DFT results

We ran r2SCAN+U on FeRhSbO₆ in #163 and found that its DOS at E_F is 0.25 per eV per atom.

When Sc₂FeIr₅B₂ in #127 is calculated with DFT (r2SCAN), the DOS at E_F is 0.24 per eV per atom.

We ran DFT (r2SCAN) on Ti2NbRh5 in Pbam and found that its DOS at E_F is 0.40 per eV per atom.

We ran DFT (r2SCAN) on MgZr₂C in #194 and found that its DOS at E_F is 0.72 per eV per atom.